Calculations on orthorhombic NOF (Pmn21) with the Bethe-Salpeter equation for an X-ray absorption spectrum (on r2SCAN's bands) yield a σ_abs at the first N K-edge XAS peak (BSE) of 8.661 Mb.

Calculations on rhombohedral NH3OF4 (R3) with the Bethe-Salpeter equation for an X-ray absorption spectrum (on r2SCAN's bands) yield a σ_abs at the first N K-edge XAS peak (BSE) of 17.715 Mb.